| Formula | Symmetry | Functional | Permittivity at 633 nm (ε1) | Permittivity at 633 nm (ε2) |
|---|---|---|---|---|
| titanium carbide Ti₃C₂ | Fddd | r²SCAN | 2.4 | 15 |